First-principles data

- tantala (space group #65): PBEsol unit cell volume 190.2 Å³, number of atoms in the cell 14, volume per atom 13.59 Å³